DFT results

tetragonal Nb2MoCu [P4/mmm, No. 123]
functional: AM05
volume of the unit cell (Z = 1): 62.37 Å³

4H-silver
functional: PET-OMat-S (machine-learned potential)
volume of the unit cell: 71.33 Å³
number of atoms in the cell: 4

CuAu-type In0.5Ga0.5As
functional: DFT (LDA)
volume of the unit cell (4 atoms): 99.42 Å³

Zn4SnSb [P4/mmm]
functional: DFT (LDA)
volume of the unit cell (Z = 1): 120.8 Å³

rhombohedral Ni2PdIn4 [R-3m, No. 166]
functional: AM05
volume of the unit cell (hexagonal axes, Z = 3): 398.8 Å³

D019 MoRh3 [P6_3/mmc, No. 194]
functional: DFT-r2SCAN
volume of the unit cell: 112.0 Å³
number of atoms in the cell: 8
volume per atom: 14.00 Å³

tetragonal Sr2HfSnO6 [I4/m, No. 87]
functional: SevenNet-0 (machine-learned potential)
volume of the unit cell: 276.8 Å³
number of formula units Z: 2
volume per atom: 13.84 Å³

tetragonal Hf2Mn [I4/mmm, No. 139]
functional: rMS-RPBEl
volume of the unit cell (Z = 2): 105.9 Å³

trigonal Zr6HgAl6C9Sb2 [P-3m1, No. 164]
functional: r2SCAN+rVV10
volume of the unit cell: 349.4 Å³
number of atoms in the cell: 24

cubic TlPaSe3 [Pm-3m, No. 221]
functional: r2SCAN+rVV10
volume of the unit cell: 161.4 Å³
number of atoms in the cell: 5
volume per atom: 32.28 Å³

orthorhombic ordered In0.5Al0.5BSb2 [Pmm2, No. 25]
functional: r2SCAN+SOC
volume of the unit cell (8 atoms): 197.6 Å³

hexagonal Co4PtNi [P6/mmm, No. 191]
functional: PET-OMat-S (machine-learned potential)
volume of the unit cell (6 atoms): 71.31 Å³

Cd2Sn2AsP3 [C2]
functional: DFT-r2SCAN
volume of the unit cell: 419.1 Å³
number of formula units Z: 2

tetragonal HfZrZn2 [P4mm, No. 99]
functional: DFT-PBE
volume of the unit cell: 74.62 Å³
number of formula units Z: 1

potarite (PdHg)
functional: DFT-r2SCAN
volume of the unit cell: 35.04 Å³
number of atoms in the cell: 2

tetragonal technetium dioxide [I4_1/amd, No. 141]
functional: MACE-MPA-0 (machine-learned potential)
volume of the unit cell: 149.5 Å³
number of atoms in the cell: 12

cubic MgZrCoIn [F-43m, No. 216]
functional: DFT-HSE06
volume of the unit cell (16 atoms): 268.3 Å³
volume per atom: 16.77 Å³

Ba2Mg3CdGe4 [C222]
functional: DFT-r2SCAN
volume of the unit cell: 494.7 Å³
number of formula units Z: 2
volume per atom: 24.74 Å³

orthorhombic AgInTeSe [I2_12_12_1, No. 24]
functional: SevenNet-0 (machine-learned potential)
volume of the unit cell (16 atoms): 513.9 Å³

hexagonal CaMg14Nb [P-6m2, No. 187]
functional: DFT-PBEsol
volume of the unit cell (Z = 1): 363.0 Å³
volume per atom: 22.68 Å³

tetragonal Al4PAs3 [I-42m, No. 121]
functional: GFN1-xTB (tight binding)
volume of the unit cell: 344.8 Å³
number of formula units Z: 2
volume per atom: 21.55 Å³

monoclinic Fe2Sc4SiGe3 [Cm, No. 8]
functional: MACE-MPA-0 (machine-learned potential)
volume of the unit cell: 341.4 Å³
number of formula units Z: 2

trigonal AgNaCu2Se2 [P-3m1, No. 164]
functional: PET-OMat-S (machine-learned potential)
volume of the unit cell: 115.4 Å³
number of atoms in the cell: 6

B1 lead selenide
functional: DFT-r2SCAN
volume of the unit cell: 235.8 Å³
number of atoms in the cell: 8

K2NaVOF5 [I4mm]
functional: r2SCAN+U
volume of the unit cell: 281.2 Å³
number of atoms in the cell: 20

HfTiSi [P-62m]
functional: PET-OMat-S (machine-learned potential)
volume of the unit cell: 155.5 Å³
number of atoms in the cell: 9

InB4AsSb4 [R3m]
functional: MACE-MPA-0 (machine-learned potential)
volume of the unit cell (hexagonal axes, Z = 3): 619.0 Å³

hcp Ni [P63/mmc]
functional: r2SCAN+rVV10
volume of the unit cell: 20.95 Å³
number of atoms in the cell: 2
volume per atom: 10.48 Å³

V5Si [Cmmm]
functional: DFT-HSE06
volume of the unit cell (12 atoms): 154.2 Å³
volume per atom: 12.85 Å³

tetragonal GeSi2P3 [P4/m, No. 83]
functional: DFT-r2SCAN
volume of the unit cell (24 atoms): 624.2 Å³

TiPtSi [F-43m]
functional: DFT-PBEsol
volume of the unit cell (12 atoms): 198.9 Å³

trigonal WReSTe3 [P3m1, No. 156]
functional: PBE+D3(BJ)
volume of the unit cell: 130.6 Å³
number of formula units Z: 1
volume per atom: 21.77 Å³